Simulation summary

RaYb$_{2}$Mn$_{2}$O$_{7}$ (I4/mmm, tetragonal)
functional: r2SCAN+U
largest on-site spin moment (sphere-integrated): 3.30 μB

CsAuPuTe$_{3}$ (P2$_{1}$/m, monoclinic)
functional: r2SCAN+rVV10
largest on-site spin moment (sphere-integrated): 4.61 μB

Li$_{4}$CoPoO$_{6}$ (C2, monoclinic)
functional: r2SCAN+U
largest on-site spin moment (sphere-integrated): 2.62 μB

NbV$_{5}$Sn$_{2}$ (P$\bar{4}$m2, tetragonal)
functional: DFT (r2SCAN)
largest on-site spin moment (sphere-integrated): 1.42 μB
average spin splitting in the highest 1 eV of occupied states: 0.025 eV
average spin splitting in the lowest 1 eV of unoccupied states: 0.035 eV
ΔE (lowest non-altermagnetic order minus lowest altermagnetic order): -7.3 meV per magnetic atom

MnZr(BO3)2 (R-3)
functional: r2SCAN+U
largest on-site spin moment (sphere-integrated): 4.33 μB

AgSiTeO6 (C2/c)
functional: DFT (r2SCAN)
largest on-site spin moment (sphere-integrated): 0.49 μB
ΔE (lowest non-altermagnetic order minus lowest altermagnetic order): -6.4 meV per magnetic atom

ScFe$_{4}$Ge$_{2}$ (P4$_{2}$/mnm, tetragonal)
functional: DFT (r2SCAN)
largest on-site spin moment (sphere-integrated): 2.60 μB
ΔE (lowest non-altermagnetic order minus lowest altermagnetic order): -95 meV per magnetic atom

La$_{3}$AgFe$_{4}$O$_{12}$ (Pm, monoclinic)
functional: r2SCAN+U
largest on-site spin moment (sphere-integrated): 3.70 μB
ΔE (lowest non-altermagnetic order minus lowest altermagnetic order): -0.3 meV per magnetic atom

AgCrZrS$_{4}$ (Cm, monoclinic)
functional: DFT (r2SCAN)
largest on-site spin moment (sphere-integrated): 2.76 μB

Rb$_{4}$U$_{3}$Si$_{4}$O$_{17}$ (C2/m, monoclinic)
functional: r2SCAN+U
largest on-site spin moment (sphere-integrated): 1.64 μB

Tl$_{3}$PaPu$_{2}$Te$_{6}$ (C2/m, monoclinic)
functional: r2SCAN+rVV10
largest on-site spin moment (sphere-integrated): 5.22 μB

YIn (P4/mmm, tetragonal)
functional: DFT (r2SCAN)
largest on-site spin moment (sphere-integrated): 0.21 μB

Sc$_{2}$N (P6$_{3}$mc, hexagonal)
functional: DFT (r2SCAN)
largest on-site spin moment (sphere-integrated): 0.20 μB
average spin splitting in the highest 1 eV of occupied states: 0.029 eV
average spin splitting in the lowest 1 eV of unoccupied states: 0.027 eV
largest transport spin polarization: 0.0 %
ΔE (lowest non-altermagnetic order minus lowest altermagnetic order): 2.7 meV per magnetic atom

U2Os3Si5 (C2/c)
functional: DFT (r2SCAN)
largest on-site spin moment (sphere-integrated): 2.06 μB
ΔE (lowest non-altermagnetic order minus lowest altermagnetic order): -7.6 meV per magnetic atom

HfTi$_{12}$Sn$_{3}$ (Pmmm, orthorhombic)
functional: DFT (r2SCAN)
largest on-site spin moment (sphere-integrated): 0.80 μB

UZr$_{2}$S$_{6}$ (P$\bar{3}$1m, trigonal)
functional: r2SCAN+rVV10
largest on-site spin moment (sphere-integrated): 1.79 μB

NbMnFeSn (F$\bar{4}$3m, cubic)
functional: DFT (r2SCAN)
largest on-site spin moment (sphere-integrated): 2.94 μB

Ti$_{4}$TaPd$_{3}$ (Pmmm, orthorhombic)
functional: DFT (r2SCAN)
largest on-site spin moment (sphere-integrated): 0.69 μB

AgFeCa2N (P4/mmm)
functional: DFT (r2SCAN)
largest on-site spin moment (sphere-integrated): 2.26 μB

quadruple perovskite YMn3Al4O12
functional: r2SCAN+U
largest on-site spin moment (sphere-integrated): 3.37 μB

KRuH$_{2}$Cl$_{8}$ (P$\bar{1}$, triclinic)
functional: r2SCAN+rVV10
largest on-site spin moment (sphere-integrated): 1.74 μB

NbS2 (P-6m2)
functional: r2SCAN+rVV10
largest on-site spin moment (sphere-integrated): 0.43 μB

Fe$_{2}$SbTe$_{3}$ (Pm, monoclinic)
functional: DFT (r2SCAN)
largest on-site spin moment (sphere-integrated): 1.45 μB

MgNiF$_{4}$ (I4$_{1}$md, tetragonal)
functional: r2SCAN+U
largest on-site spin moment (sphere-integrated): 1.75 μB
average spin splitting in the highest 1 eV of occupied states: 0.057 eV
average spin splitting in the lowest 1 eV of unoccupied states: 0.038 eV
ΔE (lowest non-altermagnetic order minus lowest altermagnetic order): 1.3 meV per magnetic atom

MoO(OH) (P2$_{1}$/m, monoclinic)
functional: r2SCAN+U+rVV10
largest on-site spin moment (sphere-integrated): 1.74 μB

Cs$_{3}$Li$_{2}$NpBr$_{9}$ (P$\bar{3}$m1, trigonal)
functional: r2SCAN+U
largest on-site spin moment (sphere-integrated): 2.98 μB

NiPt$_{12}$Ga$_{3}$ (P4/mmm, tetragonal)
functional: DFT (r2SCAN)
largest on-site spin moment (sphere-integrated): 1.14 μB

Mn$_{2}$ZrWO$_{8}$ (Cmmm, orthorhombic)
functional: r2SCAN+U
largest on-site spin moment (sphere-integrated): 3.36 μB

HfFe (Pm$\bar{3}$m, cubic)
functional: DFT (r2SCAN)
largest on-site spin moment (sphere-integrated): 0.92 μB

MnCo$_{6}$In$_{5}$ (Cmmm, orthorhombic)
functional: DFT (r2SCAN)
largest on-site spin moment (sphere-integrated): 3.73 μB

KMn2O4 (P-1)
functional: r2SCAN+U
largest on-site spin moment (sphere-integrated): 3.31 μB

MnPdTe (F-43m)
functional: DFT (r2SCAN)
largest on-site spin moment (sphere-integrated): 4.36 μB